Computed values

* MnRhSb (space group P4/nmm): DFT-PBE largest atomic magnetic moment 3.63 μ_B, μ_0M_s 0.81 T, unsigned degree of spin polarisation at EF 16 %, E(lowest non-FM order) − E(FM) 61 meV per magnetic atom [measured: MnRhSb (C1_b half-Heusler, F-43m): saturation moment per atom = 1.21 μB]
* Yb3AlC (space group Pm-3m): DFT-r2SCAN D_calc 8.16 g/cm3, energy relative to the most stable decomposition products 78 meV atom⁻¹, cohesive energy per atom 3.66 eV/atom, total DOS at the Fermi energy 2.34 per eV per atom
* Na (space group Im-3m): DFT-PBE density of states within about 0.2 eV of the Fermi energy 0.457 states/eV per atom, Fermi velocity averaged over the Fermi surface 10.74 10⁵ m/s, directionally averaged bare plasma frequency 6.037 eV, ρ × λ (directional average) 13.98 10⁻¹⁶ Ω m² [measured: plasma energy = 5.91 eV (from optical plasma edge, core polarisation neglected)]
* cubic diamond (carbon), pressure: 8 GPa: DFT-PBEsol modulus of rigidity (Hill average) 542.1 GPa, isotropic Young's modulus in the Voigt–Reuss–Hill (VRH) scheme 1181 GPa, elastic tensor component C11 1109 GPa, elastic tensor component C12 165.0 GPa, elastic tensor component C44 594.5 GPa [measured: C (diamond, Fd-3m) at ambient pressure: shear modulus = 535 GPa (Voigt-Reuss-Hill average), Young's modulus = 1000 GPa (298 K), C11 = 1040 GPa, C12 = 124 GPa (single crystal, 298 K, adiabatic), C44 = 550 GPa (single crystal, 298 K)]
* Ge2SnTiO6 (space group R3m): MACE-MPA-0 (machine-learned potential) enthalpy of formation -1.91 eV/atom
* LaThTaO6 (space group P321): DFT-r2SCAN electronic contribution to the dielectric constant 4.30, frequency of the lowest Γ-point optical mode 45 1/cm, highest zone-centre vibrational frequency including the LO shift 748 1/cm, average polar-mode frequency ⟨ω⟩ 104 1/cm
* ordered Si0.125Ge0.875 (space group P-43m): GFN1-xTB (tight binding) bulk modulus B 69 GPa
* KBBr4 (space group I41/a): r2SCAN+rVV10 enthalpy of formation -1.01 eV/atom